[r2SCAN+rVV10] P-6m2 WC(11-20) on Pnma SrCO3(001), fit 3: shortest distance across the interface = 2.22 Å, interface dipole = 4.12 eV
[r2SCAN] Sc2Sn3 (space group Fdd2): mean Sc Bader volume = 13.1 Å3, mean Sn Bader volume = 30.0 Å3
[r2SCAN] As3Se2 (space group R-3m): median phonon energy weighted by contribution to the resistivity at 77 K = 9.6 meV
[r2SCAN] Mg5InGa6 (space group Immm): mean net atomic charge of Mg from Bader analysis = 1.52 e, mean net atomic charge of In from Bader analysis = -0.39 e, mean net atomic charge of Ga from Bader analysis = -1.20 e